AlFeMn2 [Pmmm, orthorhombic]
functional: DFT-r2SCAN
maximum spin moment within an atomic sphere: 3.38 μB

Fe3K4F12 [C2/m, monoclinic]
functional: r2SCAN+U
theoretical band gap Eg: 1.5 eV